Computed values

- Ag2 Ca1 O4 (space group No. 88), Ca-site Ni: r2SCAN with HSE06 band edges unpaired-spin count for q = +2 0.00, unpaired-spin count for q = +1 1, unpaired-spin count for q = 0 2
- hexagonal antiperovskite Ba<sub>3</sub>SbN, Ba vacancy: r2SCAN+rVV10 with HSE06 band edges unpaired-spin count for q = +1 1, unpaired-spin count for q = 0 0.00, unpaired-spin count for q = -2 0.00
- Ag3 F6 Na3 O6 W2 (space group No. 148), O-site N: r2SCAN with HSE06 band edges unpaired-spin count for q = +1 2, unpaired-spin count for q = 0 1, unpaired-spin count for q = -1 0.00
- Al7 Ga1 N8 (space group No. 8), N-site C, 2a position with (x, y, z) = (0.81, 0, 1): r2SCAN with HSE06 band edges unpaired-spin count for q = +2 3, unpaired-spin count for q = +1 2, unpaired-spin count for q = 0 1, unpaired-spin count for q = -1 0.00
- Ca6HfO8 (space group Fm-3m), Cl on O's site, site 24e at 0.22 0 0: r2SCAN with HSE06 band edges (remark: further charges may be stable) unpaired-spin count for q = +1 0.00, unpaired-spin count for q = 0 1
- Cu1 Ge1 La3 S7 (space group No. 173), Cu-on-La antisite defect: r2SCAN with HSE06 band edges unpaired-spin count for q = 0 0.00, unpaired-spin count for q = -1 1, unpaired-spin count for q = -2 0.00
- Aurivillius-phase Bi<sub>2</sub>W<sub>2</sub>O<sub>9</sub> (space group No. 60), Bi self-interstitial: r2SCAN with HSE06 band edges unpaired-spin count for q = +3 0.00, unpaired-spin count for q = +1 0.00, unpaired-spin count for q = 0 1
- Cd3 Mg1 Te4 (space group No. 121), Cd self-interstitial: r2SCAN+rVV10 with HSE06 band edges (remark: further charges may be stable) unpaired-spin count for q = +2 0.00, unpaired-spin count for q = +1 1, unpaired-spin count for q = 0 0.00